{"compound": "Cu6 Ni1", "space_group": "C2/m", "method": "DFT (PBE)", "unit cell volume (Z = 2) [Å³]": 165.0}
{"compound": "Ac1 F1 S1", "space_group": "P4/nmm", "method": "DFT (r2SCAN)", "volume of the unit cell [Å³]": 126.4, "number of atoms in the cell": 6, "volume per atom [Å³]": 21.06}
{"compound": "Au2 Bi1 Cu1 In1", "space_group": "P3m1", "method": "SevenNet-0 (machine-learned potential)", "unit cell volume [Å³]": 108.8, "number of formula units Z": 1}
{"compound": "Ba1 F6 Pb2", "space_group": "P3", "method": "PBE0", "conventional cell volume (9 atoms) [Å³]": 150.6, "volume per atom [Å³]": 16.73}
{"compound": "Hf₂CS MAX phase", "method": "PET-OMAD-S (machine-learned potential)", "unit cell volume (8 atoms) [Å³]": 115.9}
{"compound": "FeB-type HfSi", "method": "DFT (r2SCAN)", "unit cell volume [Å³]": 135.4, "number of atoms in the cell": 8}
{"compound": "In1 K2 Te4 Tl1", "space_group": "I4̄", "method": "hybrid DFT (HSE06)", "volume of the conventional unit cell [Å³]": 679.4, "number of atoms in the cell": 16}
{"compound": "Dy3 Se2 Sn1", "space_group": "Immm", "method": "r2SCAN+rVV10", "volume of the unit cell (12 atoms) [Å³]": 305.8}
{"compound": "N3 Sc3 Zr1", "space_group": "C2/m", "method": "DFT (r2SCAN)", "volume of the unit cell (28 atoms) [Å³]": 376.6, "volume per atom [Å³]": 13.45}
{"compound": "HfZrO4", "space_group": "Cmmm", "method": "DFT (PBEsol)", "cell volume V (12 atoms) [Å³]": 150.4}
{"compound": "C4H11N9O8", "space_group": "P-1", "method": "r2SCAN+rVV10", "volume of the unit cell [Å³]": 587.5, "number of formula units Z": 2}
{"compound": "P2 Sc1 W1", "space_group": "P3", "method": "r2SCAN+rVV10", "volume of the conventional unit cell [Å³]": 1275, "number of atoms in the cell": 76, "volume per atom [Å³]": 16.78}
{"compound": "Ru2 Ta1", "space_group": "Pnma", "method": "DFT (r2SCAN)", "conventional cell volume [Å³]": 180.2, "number of atoms in the cell": 12}
{"compound": "C22H20B2F8N4", "space_group": "P-1", "method": "r2SCAN+rVV10", "unit cell volume [Å³]": 516.3, "number of atoms in the cell": 56}
{"compound": "BiSb3Se2Te4", "space_group": "Pm", "method": "PBEsol+D3(BJ)", "volume of the unit cell (10 atoms) [Å³]": 286.9, "volume per atom [Å³]": 28.69}
{"compound": "Cl2 F4 K2 Sn1", "space_group": "I4/mmm", "method": "DFT (r2SCAN)", "unit cell volume (Z = 2) [Å³]": 418.3}
{"compound": "C1 N2 Nb1 Zr2", "space_group": "P3m1", "method": "DFT (r2SCAN)", "unit cell volume [Å³]": 71.17, "number of atoms in the cell": 6, "volume per atom [Å³]": 11.86}
{"compound": "Cu1 La3 Mn4 O12", "space_group": "R32", "method": "r2SCAN+U", "cell volume V (hexagonal axes, 60 atoms) [Å³]": 680.4, "volume per atom [Å³]": 11.34}
{"compound": "Co7 Cu1", "space_group": "Fm3̄m", "method": "DFT (PBEsol)", "unit-cell volume [Å³]": 336.2, "number of formula units Z": 4}
{"compound": "LiH", "space_group": "Fm-3m", "method": "DFT (r2SCAN)", "volume of the unit cell (Z = 4) [Å³]": 65.48}
{"compound": "Ba1 O6 Sn1 Sr1 Ti1", "space_group": "I4̄", "method": "DFT (PBEsol)", "volume of the unit cell [Å³]": 258.5, "number of formula units Z": 2, "volume per atom [Å³]": 12.93}
{"compound": "C1 Li1 N1 S1", "space_group": "Pnma", "method": "r2SCAN+rVV10", "conventional cell volume (Z = 4) [Å³]": 233.6, "volume per atom [Å³]": 14.60}
{"compound": "Hf2Se3Te", "space_group": "Cm", "method": "rVV10", "cell volume (12 atoms) [Å³]": 328.7, "volume per atom [Å³]": 27.39}
{"compound": "Ag4 Pd1 Sr1", "space_group": "P6̄m2", "method": "DFT (r2SCAN)", "volume of the unit cell (6 atoms) [Å³]": 124.9}